Simulation summary

crystal, space group, theory, result
Fe2TlNaI8, C2/m, r²SCAN+U+rVV10, occupied I 5p band center relative to the valence band maximum -1.48 eV
ThCaRb2Te4, P2/m, r²SCAN+rVV10, occupied Te 5s band center relative to the valence band maximum -9.67 eV; electron occupation of the 5p subshell per tellurium atom 4.9; occupied Te 5p band center relative to the valence band maximum -1.28 eV